DFT results

MgHf2O5 (Cmcm), Mg vacancy, in the growth that favours it most
functional: r²SCAN with HSE06 band edges
formation energy in the +3 charge state with the Fermi level at the valence band maximum: 1.69 eV
formation energy in the +1 charge state with the Fermi level at the valence band maximum: 2.87 eV
formation energy in the -1 charge state with the Fermi level at the valence band maximum: 5.44 eV
formation energy in the -2 charge state with the Fermi level at the valence band maximum: 7.69 eV

triclinic C12H16O5 (P-1, triclinic)
functional: r²SCAN+rVV10
effective mass of electrons: 3.30 m0

KAuPaTe4 (P21/m)
functional: r²SCAN+rVV10
Au 5d projected DOS at the Fermi level (states/eV per Au atom): 0.027
Pa 6d projected DOS at the Fermi level (states/eV per Pa atom): 0.055
Pa 5f projected DOS at the Fermi level (states/eV per Pa atom): 1.08
Te 5s projected DOS at the Fermi level (states/eV per Te atom): 0.004
Te 5p projected DOS at the Fermi level (states/eV per Te atom): 0.079

GaNbF8 (Cmmm)
functional: PET-MAD-S 1.6+D3(BJ) (machine-learned potential)
remark: without LO-TO splitting
highest phonon wavenumber at q = 0 (without LO–TO splitting): 747 cm⁻¹

trigonal ordered W0.5Mo0.5Te0.5Se0.5S (P3m1, trigonal)
functional: r²SCAN+rVV10
interband ε_2 at 0.5 eV: 0.01
interband ε_2 at 0.75 eV: 0.02
interband ε_2 at 1 eV: 0.37
interband ε_2 at 1.25 eV: 4.1
interband ε_2 at 1.5 eV: 4.9
interband ε_2 at 2 eV: 8.2

rhombohedral HgLi4N2 (R-3m, rhombohedral)
functional: TM
directionally averaged hole effective mass (harmonic mean): 1.136 m0

monoclinic Fe2NiO8P2 (P2_1/c, monoclinic)
functional: r²SCAN+U
first-order pressure coefficient of the electronic gap: -8.0 meV/GPa
calculated volumetric deformation potential of the energy gap: 0.77 eV
calculated volume deformation potential of the minimum direct band gap: 0.68 eV
d ln M/d ln V: 0.05
bulk modulus −V(∂P/∂V): 96.9 GPa

double perovskite Ba2YSbO6 (Fm-3m)
functional: hybrid DFT (HSE06)
effective mass of electrons: 0.39 m0